First-principles data

compound  space group  case  method  formation energy with Fermi level at valence band top (charge 0) [eV]  formation energy with Fermi level at valence band top (charge -1) [eV]
ZnCdSi₂P₄  I4̄  Li substituting for Cd, optimal growth conditions for forming the defect  r2SCAN with HSE06 band edges  1.35  1.39